Simulation summary

* ZnSiP2 [Pna21]: a search for surface states (r2SCAN) (remark: may differ on a face or cut of like energy) computed extent of unoccupied surface states into the band gap 0.36 eV, computed in-gap extent of occupied surface states above the bulk VBM 0.00 eV, computed energy range of the band gap covered by surface states 0.36 eV